Computed values

CaRh2GaGe (space group P4/nmm) by DFT (r2SCAN) → unit cell volume 178.2 Å³, number of formula units Z 2
HfAlSi (space group Fdd2) by SOGGA → unit cell volume 403.9 Å³, number of formula units Z 8
K2RhTl (space group Fm-3m) by DFT (r2SCAN) → unit cell volume (16 atoms) 483.4 Å³
NiCuIn (space group P3m1) by DFT (PBEsol) → unit cell volume (6 atoms) 87.47 Å³
Li4Sr4Bi3Sb (space group I4mm) by hybrid DFT (HSE06) → unit cell volume (24 atoms) 692.7 Å³
BeZn3O4 (space group I-42m) by DFT (PBEsol) → unit cell volume 165.6 Å³, number of formula units Z 2
MoIrPt2 (space group C2/m) by DFT (r2SCAN) → unit cell volume 718.1 Å³, number of formula units Z 12
B1 calcium sulphide by rVV10 → unit cell volume (8 atoms) 185.0 Å³
TaNb5Se24I2 (space group Cccm) by PET-OMat-S (machine-learned potential) → unit cell volume 3770 Å³, number of atoms in the cell 128
Fe7Ni (space group C2/m) by EAM (force field) → unit cell volume 183.8 Å³, number of formula units Z 2
silicon nitride imide (space group Cmc21) by r²SCAN+rVV10 → unit cell volume (Z = 4) 237.6 Å³
Y3NCl6 (space group P-1) by r²SCAN+rVV10 → unit cell volume 483.6 Å³, number of atoms in the cell 20, volume per atom 24.18 Å³
Sr6ZrSe8 (space group Fm-3m) by DFT (PBEsol) → unit cell volume (60 atoms) 1834 Å³
cubic HfO2 (space group Fm-3m) by optB88-vdW → unit cell volume (12 atoms) 128.9 Å³
ScAuIn (space group P-62m) by SevenNet-0 (machine-learned potential) → unit cell volume (9 atoms) 189.5 Å³
inverse perovskite Ca3SnO by DFT (r2SCAN) → unit cell volume (Z = 1) 111.8 Å³